r²SCAN+U run on Sc2CrVO6 (space group #146), at 300 K finished: median mean free path of heat carriers = 40 nm, median speed of heat-carrying phonons = 4.1 km/s, median τ_ph (heat carriers) = 8.0 ps
r²SCAN+U run on WMo2O6 (space group #136), at 300 K finished: median mean free path of heat carriers = 120 nm, median speed of heat-carrying phonons = 3.0 km/s, median τ_ph (heat carriers) = 34 ps
r2SCAN run on Ba6Sc2W3O18 (space group #166), at 300 K finished: median mean free path of heat carriers = 29 nm, median speed of heat-carrying phonons = 2.7 km/s, median τ_ph (heat carriers) = 11 ps
r2SCAN run on Rh3VS4 (space group #215), at 600 K finished: median mean free path of heat carriers = 9.5 nm, median speed of heat-carrying phonons = 2.7 km/s, median τ_ph (heat carriers) = 3.2 ps